Formula, Space group, Theory, Result
CuKS, No. 63, DFT-PBEsol, unit cell volume 251.7 Å³; number of atoms in the cell 12; volume per atom 20.98 Å³
zinc hexafluorotitanate, No. 148, PET-MAD-S 1.6 (machine-learned potential), unit cell volume (hexagonal axes) 310.2 Å³; number of atoms in the cell 24
B₆HfTi₂, No. 166, DFT-r2SCAN, unit cell volume (hexagonal axes) 243.5 Å³; number of formula units Z 3
Ni₇P₂Ta, No. 139, DFT-r2SCAN, unit cell volume (20 atoms) 237.2 Å³
CmS2, P21/m, DFT-r2SCAN, unit cell volume 124.7 Å³; number of atoms in the cell 6
Ac2AlP3, Pnma, DFT-r2SCAN, unit cell volume (Z = 4) 617.8 Å³
HfMoN₂, No. 187, DFT-PBEsol, unit cell volume (Z = 1) 42.81 Å³
TiSi2O6, C222, DFT (LDA), unit cell volume (18 atoms) 278.3 Å³
tungsten diphosphide, No. 36, SevenNet-l3i5 (machine-learned potential), unit cell volume (Z = 4) 179.1 Å³
BaMg₂Sb₂, No. 164, DFT (LDA), unit cell volume 154.5 Å³; number of atoms in the cell 5
Nb5Ge3, I4/mcm, r2SCANh, unit cell volume (Z = 4) 529.6 Å³
STeV, No. 12, r2SCAN+rVV10, unit cell volume (12 atoms) 260.5 Å³
B₄C₂Hf₃Mg, No. 166, DFT-PBEsol, "unit cell volume (hexagonal axes, Z = 3) 323.7 Å³"
Bi₂S₃Sb₂, No. 166, vdW-DF3-opt2, unit cell volume (hexagonal axes) 572.3 Å³; number of atoms in the cell 21; volume per atom 27.25 Å³
C11b niobium disilicide, No. 139, vdW-DF, unit cell volume (Z = 2) 92.61 Å³
GaIn₃N₄, No. 6, DFT-PBEsol, unit cell volume 115.1 Å³; number of formula units Z 1; volume per atom 14.39 Å³
Mg₄O₅Zn, No. 71, SevenNet-l3i5+D3(BJ) (machine-learned potential), unit cell volume 188.9 Å³; number of atoms in the cell 20; volume per atom 9.445 Å³
Ag₂Al₇La₃, No. 166, DFT-r2SCAN, "unit cell volume (hexagonal axes, Z = 3) 761.0 Å³"
C₂HfTi, No. 59, PET-OMAD-S (machine-learned potential), unit cell volume 88.97 Å³; number of formula units Z 2
Zr2ZnC, P63/mmc, DFT-r2SCAN, unit cell volume (8 atoms) 136.7 Å³
O₅TaV, No. 107, DFT-PBEsol, unit cell volume 237.7 Å³; number of atoms in the cell 14
Pt₂RbSe₃, No. 166, PET-OMat-S (machine-learned potential), "unit cell volume (hexagonal axes, Z = 6) 1018 Å³"
lanthanum diarsenide, No. 141, DFT-r2SCAN, unit cell volume (Z = 8) 595.4 Å³
CCoMn₃, No. 221, DFT-r2SCAN, unit cell volume 59.50 Å³; number of formula units Z 1
CaPd2Sb2, I4/mmm, DFT-r2SCAN, unit cell volume (10 atoms) 228.7 Å³
Ag₃Br₆Lu, No. 146, SevenNet-l3i5 (machine-learned potential), unit cell volume (hexagonal axes) 875.8 Å³; number of atoms in the cell 30
Cl₆SnZr, No. 148, CAM-B3LYP, unit cell volume (hexagonal axes) 713.7 Å³; number of formula units Z 3; volume per atom 29.74 Å³
Hg₂SeTe, No. 156, DFT-PBEsol, unit cell volume 127.4 Å³; number of formula units Z 1
Cl₆MgSn, No. 148, DFT-HSE06, unit cell volume (hexagonal axes) 578.9 Å³; number of formula units Z 3
RbInAsH, P3m1, optPBE-vdW, unit cell volume 108.7 Å³; number of formula units Z 1; volume per atom 27.18 Å³
lithium lanthanum tungstate, No. 82, DFT-PBE, unit cell volume (24 atoms) 329.7 Å³
Cs2Cu2HfTe4, C222, DFT-PBEsol, unit cell volume 585.3 Å³; number of formula units Z 2